Calculations on Gd3TaO7 (P-1) with r²SCAN yield an elastic stiffness constant C11 of 284 GPa, an elastic stiffness constant C12 of 112 GPa, an elastic stiffness constant C13 of 119 GPa, an elastic stiffness constant C22 of 245 GPa, an elastic stiffness constant C23 of 99.8 GPa and an elastic stiffness constant C33 of 301 GPa.
With r²SCAN, we obtain for BiTa3(PO4)6 (R3) a no of 1.785 and a refractive index for light polarized along the c axis of 1.757.